DFT results

formula; space group; method; result
stillwellite (BCeO₅Si); P3₁; HSE06; "unit-cell volume (Z = 3) 271.7 Å³; volume per atom 11.32 Å³"
NbPtS₃Se; P3m1; rVV10; unit-cell volume (6 atoms) 123.3 Å³
Fe₆Mn₄O₁₅; C2/c; HSE06; unit-cell volume (Z = 4) 1007 Å³
BPt; Cmcm; TM; unit-cell volume (8 atoms) 84.60 Å³
GeLiNiRu; P4/nmm; r²SCAN; "unit-cell volume 95.76 Å³; number of formula units Z 2"
TaAs; I41md; SCAN; "unit-cell volume 136.0 Å³; number of atoms in the cell 8"
BaGe₂O₆Pb; Fm3̄m; MACE-MPA-0 (machine-learned potential); unit-cell volume (40 atoms) 492.7 Å³
Mn₂P₂Rb; I4/mmm; r²SCAN; "unit-cell volume 224.5 Å³; number of formula units Z 2"
La₂MnS₆Sc; P2₁/c; r²SCAN; "unit-cell volume 439.4 Å³; number of atoms in the cell 20"
Na₂S; Fm3̄m; PBEsol+D3(BJ); unit-cell volume (Z = 4) 263.5 Å³
CdGeK₂SSe₃; Cmc2₁; r²SCAN; "unit-cell volume 866.1 Å³; number of atoms in the cell 32"
CTa₄; Pm3̄m; MACE-MPA-0 (machine-learned potential); unit-cell volume (Z = 1) 80.03 Å³
Cd₃Te₄Zn; P1; bond-order (force field); "unit-cell volume 642.9 Å³; number of formula units Z 2"
GaOSr₃; Pm3̄m; GGA-PBEsol; "unit-cell volume 130.2 Å³; number of atoms in the cell 5; volume per atom 26.04 Å³"
InTe; Pnnm; MACE-MPA-0 (machine-learned potential); "unit-cell volume 271.2 Å³; number of atoms in the cell 8"
CaMnO3; Pnma; r²SCAN; unit-cell volume (Z = 4) 204.8 Å³
Al4GeC4; P63mc; r2SCAN+rVV10; unit-cell volume (18 atoms) 207.5 Å³
ZrIrAs; Pnma; r2SCAN+rVV10; "unit-cell volume 197.9 Å³; number of atoms in the cell 12"
GeLa₃; Pm3̄m; r²SCAN; unit-cell volume (Z = 1) 116.8 Å³
FeO₃Sr; P6₃/mmc; r2SCAN+U; unit-cell volume (Z = 6) 354.0 Å³
CuMn₃Ti₄; Im3̄m; r²SCAN; unit-cell volume (Z = 2) 221.3 Å³
Al₂CoNi; I4/mmm; WC; "unit-cell volume (16 atoms) 186.0 Å³; volume per atom 11.62 Å³"
InNb₄Ru₅; P4/mmm; r²SCAN; "unit-cell volume 159.7 Å³; number of formula units Z 1"
C₁₆H₁₀HgN₄S₄; C2; MACE-MPA-0+D3(BJ) (machine-learned potential); "unit-cell volume 873.2 Å³; number of atoms in the cell 70"
rock-salt PbSe; Fm3̄m; r²SCAN; "unit-cell volume 235.8 Å³; number of atoms in the cell 8"
AlBCu₂Se₄; I4̄; PET-OMAD-S (machine-learned potential); unit-cell volume (Z = 2) 301.9 Å³
AlFe₂Hf; Fm3̄m; r²SCAN; "unit-cell volume 230.1 Å³; number of atoms in the cell 16"
Ga₂Mg; Fd3̄m; r²SCAN; unit-cell volume (Z = 8) 441.6 Å³
AlN₂W; P3m1; GGA-PBEsol; "unit-cell volume 44.10 Å³; number of formula units Z 1; volume per atom 11.03 Å³"
Ga₂Li₂S₃Se; C2; LDA; "unit-cell volume 316.7 Å³; number of formula units Z 2"
NbSi; Cmmm; GGA-PBE; "unit-cell volume 63.82 Å³; number of atoms in the cell 4"
BrI₃Zr₂; Pmn2₁; r2SCAN+rVV10; "unit-cell volume 369.6 Å³; number of formula units Z 2"